DFT results

- monoclinic GeTa2O6 [Cc], Ge antisite on the Ta site, at (0.16, 0.25, 0.37) on Wyckoff site 4a, growth optimized to form this defect: r²SCAN with HSE06 band edges (remark: further charges may be stable) formation energy with Fermi level at valence band top (charge +1) 1.25 eV, formation energy with Fermi level at valence band top (charge 0) 1.44 eV, formation energy with Fermi level at valence band top (charge -1) 2.46 eV
- CsHf6Zr3N12 [P31m]: DFT (PBEsol) shear modulus 33 GPa, Young's modulus 87 GPa
- LaRu3B2 [P6/mmm]: r2SCAN meta-GGA mean linear thermal expansion at 300 K 9.1 ppm/K, mean linear thermal expansion from 300 to 1000 K 10.2 ppm/K, fully quasi harmonic thermal expansion at 300 K 9.8 ppm/K, electrons part of thermal expansion 0.1 ppm/K, mean Gruneisen parameter at 300 K 2.22, thermal pressure at 300 K 5.9 MPa/K
- cubic ordered Sr0.25Ca0.75O [Pm-3m]: r2SCAN meta-GGA rms displacement along one axis at 0 K (Sr) 0.036 Å, rms displacement along one axis at 0 K (Ca) 0.047 Å, rms displacement along one axis at 0 K (O) 0.060 Å